Computed values

r²SCAN gives Ag2ScTi2S6 [P-31m] a unit cell volume (11 atoms) of 213.7 Å³. GGA-PBEsol gives Mg₄Ir₄Ga₂SiGe [I4mm] a unit cell volume of 407.1 Å³, a number of atoms in the cell of 24 and a volume per atom of 16.96 Å³. BEEF-vdW gives La₂Ni₄InSi₃ [P4̄m2] a unit cell volume of 175.0 Å³ and a number of formula units Z of 1. SevenNet-l3i5 (machine-learned potential) predicts that Li₂MnCl₄ [Cmmm] has a unit cell volume (14 atoms) of 283.6 Å³ and a volume per atom of 20.26 Å³. r²SCAN+rVV10 predicts that PdPaI₆ [C2/m] has a unit cell volume (Z = 2) of 617.4 Å³. MS2 predicts that Sr2TiZrO6 [P4/mmm] has a unit cell volume of 131.2 Å³, a number of formula units Z of 1 and a volume per atom of 13.12 Å³. PET-OMAD-S (machine-learned potential) predicts that TiO2 [P3121] has a unit cell volume (Z = 3) of 176.4 Å³. GGA-PBEsol predicts that TaSi₂ (tantalum disilicide) [Fddd] has a unit cell volume (24 atoms) of 346.5 Å³.